First-principles data

Ca₂CuGe₂ (C2/m, #12) | DFT (PBEsol) | cell volume V (20 atoms) 413.8 Å³ | volume per atom 20.69 Å³
LaPd₅ (P6/mmm, #191) | rSCAN | cell volume V (6 atoms) 110.5 Å³
In2AlSb3 (Imm2) | HSE06 hybrid DFT | cell volume V 395.9 Å³ | number of formula units Z 2
B₆Cr₃Mo₂W (C2, #5) | HISS | cell volume V 218.0 Å³ | number of formula units Z 2 | volume per atom 9.085 Å³
LiMgAgC4 (Cm) | r2SCAN meta-GGA | cell volume V 220.4 Å³ | number of atoms in the cell 14 | volume per atom 15.74 Å³
Co₂GaNb₂Sb (I-42d, #122) | SevenNet-l3i5+D3(BJ) (machine-learned potential) | cell volume V (Z = 4) 396.8 Å³
aluminum selenate (R-3, #148) | r2SCAN meta-GGA | cell volume V (hexagonal axes) 1332 Å³ | number of atoms in the cell 102
Hf₃O₈Si (P-43m, #215) | SOGGA11 | cell volume V 125.0 Å³ | number of atoms in the cell 12